Calculated properties

r2SCAN gives Sc5GeBi2 (Pnma) a germanium site moment of -0.05 μB.

r2SCAN gives Rb2YbNb2O7 (I4/mmm) an ytterbium site moment of 0.27 μB.

r2SCAN predicts that Al2ZnCr (#123) has a chromium site moment of 2.99 μB, a zinc site moment of -0.05 μB and an aluminum site moment of -0.08 μB.

r2SCAN gives CuLi3F6 (#33) a copper site moment of 1.22 μB.

r²SCAN+U gives NpPa2O6 (#164) a protactinium site moment of 0.42 μB and a neptunium site moment of 3.43 μB.

r2SCAN gives AmYb2SbO6 (#14) an ytterbium site moment of -0.32 μB and an americium site moment of 5.79 μB.

r2SCAN gives VNi3Pt6 (P21/m) a vanadium site moment of -1.31 μB.

r²SCAN+U gives ordered inverse spinel MnMg2O4 a manganese site moment of 2.62 μB.

r2SCAN gives HfSc7 (#225) a hafnium site moment of 0.20 μB.

r²SCAN+rVV10 gives UInFeSe3 (#63) an iron site moment of 3.13 μB and a uranium site moment of -2.18 μB.

r2SCAN gives CoFe2Ti3 (#123) an iron site moment of 1.25 μB and a cobalt site moment of 1.30 μB.

r2SCAN predicts that Ba5Mg (P4/mmm) has a magnesium site moment of 0.14 μB.

r2SCAN predicts that ZnPt9Mn2 (#123) has a manganese site moment of 4.05 μB.

r2SCAN predicts that Pd6CoFe (#123) has an iron site moment of 3.57 μB and a cobalt site moment of 2.37 μB.

r2SCAN predicts that MnLa2Ge3 (#25) has a manganese site moment of 3.68 μB.

r2SCAN gives Zn2Co4Mn2C (#139) a manganese site moment of 2.72 μB, a cobalt site moment of 1.37 μB, a zinc site moment of -0.08 μB and a carbon site moment of -0.26 μB.

r²SCAN+U gives Mn4MgCuO8 (#1) a copper site moment of -0.68 μB.

r2SCAN predicts that Ir2Rh2Ni3 (#12) has a rhodium site moment of 0.30 μB and an iridium site moment of 0.24 μB.

r²SCAN+U+rVV10 gives Au2MnBr6 (#15) a manganese site moment of 4.25 μB and a gold site moment of -0.09 μB.

r2SCAN predicts that PaY2Li2S6 (#12) has a protactinium site moment of 0.90 μB.

r2SCAN predicts that Sc2Gd2Ge2O (#139) has a gadolinium site moment of 7.20 μB, a scandium site moment of 0.10 μB and a germanium site moment of -0.10 μB.

r²SCAN+U gives K2BaPuF8 (I-4m2) a plutonium site moment of 3.60 μB.

r²SCAN+U+rVV10 gives VRb2IBr5 (#44) a vanadium site moment of 1.11 μB and an iodine site moment of -0.04 μB.

r²SCAN+U gives NiCuAc2O6 (#225) a copper site moment of 0.82 μB, a nickel site moment of -0.79 μB and an oxygen site moment of 0.16 μB.